When Sr2Ir2Zn in Immm is calculated with r2SCAN, the unit cell volume (10 atoms) is 227.5 Å³ and the volume per atom is 22.75 Å³.
When covellite CuS in P63/mmc is calculated with vdW-DF3-opt2, the unit cell volume (Z = 6) is 202.8 Å³.
We ran r2SCAN on dinickel boride in I4/mcm, no. 140 and found that its unit cell volume is 102.4 Å³ and its number of formula units Z is 4.
When ZnAl2SiO6 in R3 is calculated with MACE-MPA-0 (machine-learned potential), the unit cell volume (hexagonal axes) is 269.2 Å³, the number of formula units Z is 3 and the volume per atom is 8.972 Å³.
When RbCrSe2O8 in P-3, no. 147 is calculated with r2SCAN, the unit cell volume is 183.0 Å³ and the number of atoms in the cell is 12.
When AlK2H5 in P4/mmm, no. 123 is calculated with PBEsol, the unit cell volume is 120.3 Å³ and the number of formula units Z is 1.
When RuCrTa2 in P4/mmm, no. 123 is calculated with vdW-DF, the unit cell volume (4 atoms) is 63.16 Å³.
We ran r2SCAN on Heusler Co2MnSb in Fm-3m and found that its unit cell volume is 213.1 Å³ and its number of formula units Z is 4.
When NaSnSb in P63mc is calculated with r2SCAN+rVV10, the unit cell volume is 194.6 Å³, the number of formula units Z is 2 and the volume per atom is 32.43 Å³.
We ran r2SCAN+rVV10 on AlAuO3 in C2/m, no. 12 and found that its unit cell volume is 243.4 Å³, its number of formula units Z is 4 and its volume per atom is 12.17 Å³.
We ran HSE06 on BiSc3N in Pm-3m, no. 221 and found that its unit cell volume (5 atoms) is 89.86 Å³ and its volume per atom is 17.97 Å³.
We ran r2SCAN+rVV10 on IrSeI in C2/m, no. 12 and found that its unit cell volume is 308.0 Å³ and its number of formula units Z is 4.
We ran LDA on SiGe in I-4m2, no. 119 and found that its unit cell volume is 65.54 Å³ and its number of formula units Z is 2.
We ran r2SCAN on diantimony trioxide in Pnma, no. 62 and found that its unit cell volume is 369.2 Å³ and its number of atoms in the cell is 20.
When Fe2SrS6 in P-31m, no. 162 is calculated with r2SCAN, the unit cell volume (9 atoms) is 187.3 Å³.
When BaSrZr2O6 in Imm2 is calculated with vdW-DF-cx, the unit cell volume is 287.5 Å³ and the number of formula units Z is 2.